Calculated properties

* monoclinic Mg2HgTe3 (No. 9), Ni incorporated on the Mg sublattice (Ni_Mg), 4a site at (0, 0.08, 0): r2SCAN+rVV10 with HSE06 band edges ZPL for capture of a valence-band hole (initial charge state -1) 1.38 eV, relaxation energy for hole capture in charge state -1 0.20 eV, average vibrational quantum for hole capture by a center of charge -1 16 meV, lower-bound Huang-Rhys factor for capture of a hole by the defect with charge -1 12.4, classical barrier height E_b for nonradiative h⁺ capture at q = -1 1.74 eV, PL peak position for radiative hole capture by the -1 charge state 1.18 eV
* chalcopyrite MgSnP2, native P interstitial (P_i): r2SCAN with HSE06 band edges (remark: further charges may be stable) ZPL for capture of a valence-band hole (initial charge state -1) 1.34 eV, relaxation energy for hole capture in charge state -1 0.26 eV, average vibrational quantum for hole capture by a center of charge -1 39 meV, lower-bound Huang-Rhys factor for capture of a hole by the defect with charge -1 6.6, classical barrier height E_b for nonradiative h⁺ capture at q = -1 1.14 eV, PL peak position for radiative hole capture by the -1 charge state 1.09 eV
* wurtzite-stannite Cu2CdSiSe4, Si-on-Cu antisite (Si_Cu): r2SCAN with HSE06 band edges (remark: further charges may be stable) zero-phonon line for electron capture in charge state +3 1.22 eV, relaxation energy for electron capture in charge state +3 0.47 eV, avg. phonon energy (e⁻ capture at q = +3) 23 meV, S (Huang–Rhys, lower bound) for e⁻ capture at q = +3 20.5, classical energy barrier to non-radiative electron capture by the defect in charge state +3 0.30 eV, luminescence peak if a centre of charge +3 captures an electron radiatively 0.75 eV
* 2-MnP4 (No. 2), As incorporated on the P sublattice (As_P), Wyckoff site 2i, x = 0.3, y = 0.65, z = 0.42: r2SCAN with HSE06 band edges ZPL for capture of a valence-band hole (initial charge state -1) 1.27 eV, relaxation energy for hole capture in charge state -1 0.39 eV, average vibrational quantum for hole capture by a center of charge -1 39 meV, lower-bound Huang-Rhys factor for capture of a hole by the defect with charge -1 10.2, classical barrier height E_b for nonradiative h⁺ capture at q = -1 0.49 eV, PL peak position for radiative hole capture by the -1 charge state 0.88 eV
* orthorhombic La2SiO4Se (No. 57), Si vacancy (V_Si): r2SCAN with HSE06 band edges (remark: further charges may be stable) zero-phonon line for electron capture in charge state -3 2.79 eV, relaxation energy for electron capture in charge state -3 0.88 eV, avg. phonon energy (e⁻ capture at q = -3) 27 meV, S (Huang–Rhys, lower bound) for e⁻ capture at q = -3 32.5, classical energy barrier to non-radiative electron capture by the defect in charge state -3 1.03 eV, luminescence peak if a centre of charge -3 captures an electron radiatively 1.91 eV
* monoclinic Al2Se3 (No. 9), Se-on-Al antisite (Se_Al), 4a site at (0.03, 0.25, 0.5): r2SCAN+rVV10 with HSE06 band edges zero-phonon line for electron capture in charge state 0 1.93 eV, relaxation energy for electron capture in charge state 0 0.54 eV, avg. phonon energy (e⁻ capture at q = 0) 28 meV, S (Huang–Rhys, lower bound) for e⁻ capture at q = 0 19.0, classical energy barrier to non-radiative electron capture by the defect in charge state 0 0.90 eV, luminescence peak if a centre of charge 0 captures an electron radiatively 1.39 eV
* orthorhombic Cd2ZnSe3 (No. 44), Cd vacancy (V_Cd): r2SCAN+rVV10 with HSE06 band edges zero-phonon line for electron capture in charge state -1 0.84 eV, relaxation energy for electron capture in charge state -1 0.50 eV, avg. phonon energy (e⁻ capture at q = -1) 14 meV, S (Huang–Rhys, lower bound) for e⁻ capture at q = -1 36.0, classical energy barrier to non-radiative electron capture by the defect in charge state -1 0.06 eV
* trigonal BaNbSbO6 (No. 163), N incorporated on the O sublattice (N_O): r2SCAN with HSE06 band edges ZPL for capture of a valence-band hole (initial charge state -1) 2.17 eV, relaxation energy for hole capture in charge state -1 1.08 eV, average vibrational quantum for hole capture by a center of charge -1 54 meV, lower-bound Huang-Rhys factor for capture of a hole by the defect with charge -1 20.0, classical barrier height E_b for nonradiative h⁺ capture at q = -1 0.27 eV, PL peak position for radiative hole capture by the -1 charge state 1.09 eV